InSnSb (space group #186), uniaxial [0001] strain of +2.4% by HSEsol+SOC -> V/N 28.7 A^3/atom
BS (space group #190) by r2SCAN+D4 -> V/N 14.2 A^3/atom
BaSr₇Cu₃Co₅O₂₄ (space group #8) by r2SCAN+U -> V/N 11.4 A^3/atom
BaMgMoF₇ (space group #14) by r2SCAN+U -> V/N 13.8 A^3/atom
Ta₂Ir₅Mn (space group #38) by GGA-PBEsol -> V/N 14.4 A^3/atom
Ca₃LaBi₃ (space group #198) by r2SCAN+rVV10 -> V/N 32.5 A^3/atom
Cr₂VSe₄ (space group #12) by r²SCAN -> V/N 19.6 A^3/atom
Fe₆MnGe (space group #123) by PET-OMat-S (machine-learned potential) -> V/N 11.5 A^3/atom